{"compound": "G-phase Sc6Ni7Al16", "method": "r²SCAN", "unit-cell volume [Å³]": 1743, "number of atoms in the cell": 116}
{"compound": "B20 cobalt monogermanide", "method": "PBEsol", "unit-cell volume (Z = 4) [Å³]": 95.20}
{"compound": "YAg5", "space_group": "No. 191", "method": "MACE-MPA-0 (machine-learned potential)", "conventional cell volume [Å³]": 125.3, "number of atoms in the cell": 6}
{"compound": "WTi", "space_group": "No. 227", "method": "r2SCAN+SOC", "cell volume V [Å³]": 256.7, "number of formula units Z": 8, "volume per atom [Å³]": 16.04}